First-principles data

DFT (PBEsol) predicts that ZnLiPO<sub>4</sub> (space group I-4) has a ΔE<sub>f</sub> of -2.2 eV atom⁻¹.
r²SCAN+rVV10 predicts that AuLa<sub>4</sub>O<sub>4</sub>I<sub>3</sub> (space group Amm2) has a ΔE<sub>f</sub> of -2.9 eV atom⁻¹.
r²SCAN+rVV10 predicts that IrPd<sub>5</sub>Te<sub>12</sub> (space group C2/m) has a ΔE<sub>f</sub> of -0.3 eV atom⁻¹.
HSE06 hybrid DFT gives Ga<sub>3</sub>NbTa<sub>4</sub> (space group I4/mmm) (remark: doubtful: it includes the strain energy of another functional's geometry) a ΔE<sub>f</sub> of -0.2 eV atom⁻¹.
r²SCAN+U gives PuBa<sub>2</sub>RbO<sub>6</sub> (space group P2<sub>1</sub>/c) a ΔE<sub>f</sub> of -2.7 eV atom⁻¹.
r2SCAN meta-GGA predicts that Sc<sub>3</sub>MnN<sub>4</sub> (space group Cmmm) has a ΔE<sub>f</sub> of -1.7 eV atom⁻¹.
r²SCAN+rVV10 gives AgSbH2Cl8 (space group C2/m) a ΔE<sub>f</sub> of -0.8 eV atom⁻¹.
r²SCAN+SOC predicts that CuNb<sub>4</sub>Sc (space group P4/mmm) has a ΔE<sub>f</sub> of 0.1 eV atom⁻¹.
r²SCAN+rVV10 predicts that C<sub>7</sub>H<sub>5</sub>ClO<sub>3</sub> (space group P2<sub>1</sub>/c) has a ΔE<sub>f</sub> of -0.4 eV atom⁻¹.
r²SCAN+U gives TaCrCa<sub>2</sub>O<sub>6</sub> (space group I4/m) a ΔE<sub>f</sub> of -3.2 eV atom⁻¹.
r2SCAN meta-GGA predicts that InNi<sub>2</sub>Tm<sub>4</sub>Ge<sub>4</sub> (space group C2/m) has a ΔE<sub>f</sub> of -0.9 eV atom⁻¹.
r²SCAN+rVV10 gives Eu2CdAs2 (space group Cmc21) a ΔE<sub>f</sub> of -1.2 eV atom⁻¹.